Simulation summary

| formula | symmetry | functional | hole mass (normal to the ab plane) [m_e] | hole mass (along b) [m_e] | hole mass (along a) [m_e] |
|---|---|---|---|---|---|
| Tl<sub>2</sub>LaYS<sub>4</sub> | P2/m, No. 10 | r2SCAN+rVV10 | 0.25 | 0.61 | 0.61 |